With r²SCAN, we obtain for diyttrium carbide (Y₂C) (space group R-3m, no. 166) (under uniaxial strain of -1.5% in the [0001] direction) a frequency of the lowest Γ-point optical mode (negative values denote imaginary frequencies) of 129.8 1/cm.
Calculations on ZrPtGe (space group F-43m, no. 216) (under uniaxial strain of -3% in the [110] direction) with GGA-PBEsol yield a frequency of the lowest Γ-point optical mode (negative values denote imaginary frequencies) of 175.3 1/cm.
With PET-OMAD-S (machine-learned potential), we obtain for Zn₂HgSeTe₂ (space group I-4m2, no. 119) a frequency of the lowest Γ-point optical mode (negative values denote imaginary frequencies) of 29.53 1/cm, a κl,avg (300 K) of 1.423 W m⁻¹ K⁻¹, a lattice thermal conductivity perpendicular to the c axis at 300 K of 1.717 W m⁻¹ K⁻¹ and a direction-averaged lattice contribution to the thermal conductivity at 300 K with every element isotopically pure of 1.438 W m⁻¹ K⁻¹.
Calculations on TaMoN₂ (space group P-6m2, no. 187) with r²SCAN yield a frequency of the lowest Γ-point optical mode (negative values denote imaginary frequencies) of 156.3 1/cm.
Calculations on ScAlGaN₃ (space group P3m1, no. 156) with GGA-PBEsol yield a frequency of the lowest Γ-point optical mode (negative values denote imaginary frequencies) of 134.7 1/cm, a mean clamped-ion dielectric constant of 8.013, a κl,avg (300 K) of 9.968 W m⁻¹ K⁻¹, a lattice thermal conductivity perpendicular to the c axis at 300 K of 11.03 W m⁻¹ K⁻¹, a lattice thermal conductivity κL along c at 300 K of 7.837 W m⁻¹ K⁻¹ and a direction-averaged lattice contribution to the thermal conductivity at 300 K with every element isotopically pure of 9.999 W m⁻¹ K⁻¹.
With PET-MAD-S 1.6 (machine-learned potential), we obtain for TaNb₂ (space group Fd-3m, no. 227) a frequency of the lowest Γ-point optical mode (negative values denote imaginary frequencies) of 100.6 1/cm.
Calculations on rhombohedral perovskite cesium germanium bromide with GGA-PBE yield a frequency of the lowest Γ-point optical mode (negative values denote imaginary frequencies) of 18.55 1/cm.
Calculations on CaF2 (space group Fm-3m) (at 2 GPa) with GGA-PBEsol yield a frequency of the lowest Γ-point optical mode (negative values denote imaginary frequencies) of 268.1 1/cm, a κl,avg (300 K) of 11.69 W m⁻¹ K⁻¹ and a direction-averaged lattice contribution to the thermal conductivity at 300 K with every element isotopically pure of 11.76 W m⁻¹ K⁻¹. When CaF2 (fluorite, Fm-3m) at ambient pressure is measured, the thermal conductivity is 9.7 W/(m K) (300 K).